Simulation summary

Compound; Symmetry; Case; Theory; Remark; Result
Hf2VZn; P4/mmm; -; r2SCAN meta-GGA; -; largest spin moment within a sphere 2.26 μB
SrLa2Te3; P-3m1; -; r2SCAN+rVV10; -; "field gradient Vzz (Sr) -0.24 ×10²¹ V/m²; field gradient's asymmetry (Sr) 0.00; quadrupole coupling size (Sr) 1.80 MHz; highest NQR line (Sr) 0.300 MHz; field gradient Vzz (La) 0.06 ×10²¹ V/m²; field gradient's asymmetry (La) 0.00"
MgRuPdIn; F-43m; (111) in-plane biaxial strain of -2.4%; HSE06 hybrid DFT; -; calculated band gap 0.00 eV
K2PbZnF6; Fm-3m; -; r2SCAN meta-GGA; -; "density 4.531 g/cm³; mean distance to the nearest neighbour 2.273 Å; lattice constant a 8.799 Å; mean distance from the K site to its 12 nearest neighbours 3.116 Å"
rhombohedral CsGeBr3; R3m; -; r2SCAN+SOC; -; "undoped Seebeck coefficient (a, 600 K) 390 μV/K; undoped Seebeck coefficient (a, 900 K) 194 μV/K; undoped Seebeck coefficient (c, 600 K) 374 μV/K; undoped Seebeck coefficient (c, 900 K) 226 μV/K"
TlGeS; P-3m1; -; vdW-DF3-opt2; -; energy of formation -0.24 eV/atom
Mo2RhPt; Pmm2; -; r2SCAN meta-GGA; -; states at the Fermi level 0.53 per eV per atom
Ti10Ge3Si3; P-62m; -; r2SCAN meta-GGA; -; states at the Fermi level 0.51 per eV per atom
ZnTi4In5; P4/mmm; -; r2SCAN meta-GGA; -; volume 19.1 Å³/atom
AcIr3Ge2; P6/mmm; -; r2SCAN meta-GGA; -; "width of hyperbolic range 0.30 eV; mean interband ε2 from 800 to 2500 nm 27"
Ag2HgGeTeS3; Cm; hole carriers; HSE06+SOC; -; "highest power factor over relaxation time (300 K) 15 ×10¹⁰ W/(m K² s); highest power factor over relaxation time (600 K) 31 ×10¹⁰ W/(m K² s); highest power factor over relaxation time (900 K) 43 ×10¹⁰ W/(m K² s)"
KAgHgS2; C2/m; (010) in-plane biaxial strain of -1.5%; r2SCAN meta-GGA; doubtful; hole mass (harmonic mean over directions) 0.323 m_e